Simulation summary

(110) Pd2B surface (Pnnm), Pd-terminated, with Pd and 2 B beneath by r2SCAN meta-GGA → specific surface energy 1.46 J/m²